Calculations on InYCaBr6 (P-31c, #163) with r2SCAN+rVV10 yield a nearest neighbours (Y–Br) of 2.80 Å, a nearest neighbours (Ca–Br) of 2.88 Å and a nearest neighbours (In–Br) of 3.25 Å.

Calculations on Y3Pd (Pnma) with r2SCAN yield a nearest neighbours (Y–Pd) of 2.81 Å.

With r2SCAN, we obtain for TbErP2O8 (I-4m2, #119) a nearest neighbours (P–O) of 1.54 Å, a nearest neighbours (Er–O) of 2.29 Å and a nearest neighbours (Tb–O) of 2.31 Å.

With r2SCAN, we obtain for NbTiHf (C2/m, #12) a nearest neighbours (Nb–Nb) of 2.69 Å, a nearest neighbours (Ti–Ti) of 2.80 Å and a nearest neighbours (Hf–Ti) of 2.98 Å.

With r2SCAN, we obtain for AgAl2 (P4/nmm) a nearest neighbours (Ag–Al) of 2.79 Å and a nearest neighbours (Al–Al) of 2.82 Å.

With r2SCAN, we obtain for MnNaSeS (Pmmn, #59) a nearest neighbours (Mn–S) of 2.36 Å, a nearest neighbours (Mn–Se) of 2.48 Å and a nearest neighbours (Na–S) of 2.83 Å.

Calculations on PuMn2CsBr8 (R-3, #148) with r2SCAN+U+rVV10 yield a nearest neighbours (Mn–Br) of 2.43 Å, a nearest neighbours (Pu–Br) of 2.88 Å and a nearest neighbours (Cs–Br) of 3.91 Å.

With r2SCAN, we obtain for TiCrFe (Amm2) a nearest neighbours (Cr–Cr) of 2.34 Å, a nearest neighbours (Cr–Fe) of 2.37 Å, a nearest neighbours (Fe–Fe) of 2.37 Å, a nearest neighbours (Ti–Cr) of 2.75 Å and a nearest neighbours (Ti–Fe) of 2.77 Å.

With r2SCAN, we obtain for Ni3Zr2 (Fdd2, #43) a nearest neighbours (Ni–Ni) of 2.40 Å and a nearest neighbours (Zr–Ni) of 2.55 Å.

With r2SCAN+rVV10, we obtain for C18H17BrO4 (P-1, #2) a nearest neighbours (C–H) of 1.08 Å, a nearest neighbours (C–O) of 1.24 Å, a nearest neighbours (C–C) of 1.36 Å and a nearest neighbours (C–Br) of 1.90 Å.

With r2SCAN, we obtain for PbAuSm (P6_3/mmc, #194) a nearest neighbours (Au–Pb) of 2.77 Å and a nearest neighbours (Sm–Au) of 3.37 Å.

With r2SCAN+U, we obtain for CrZrO4 (P2/c) a nearest neighbours (Cr–O) of 1.83 Å and a nearest neighbours (Zr–O) of 2.11 Å.

With r2SCAN, we obtain for CmPtP (P-6m2, #187) a nearest neighbours (Pt–P) of 2.40 Å and a nearest neighbours (Cm–Pt) of 3.12 Å.

Calculations on Rh6CrV (P4/mmm, #123) with r2SCAN yield a nearest neighbours (Rh–Rh) of 2.66 Å, a nearest neighbours (V–Rh) of 2.67 Å and a nearest neighbours (Cr–Rh) of 2.68 Å.

With r2SCAN, we obtain for TiRhIrCu (F-43m) a nearest neighbours (Rh–Cu) of 2.61 Å, a nearest neighbours (Ti–Ir) of 2.61 Å and a nearest neighbours (Ti–Rh) of 2.61 Å.

With r2SCAN, we obtain for AuAg2Ca3 (P4/mmm, #123) a nearest neighbours (Ca–Au) of 3.12 Å and a nearest neighbours (Ca–Ag) of 3.18 Å.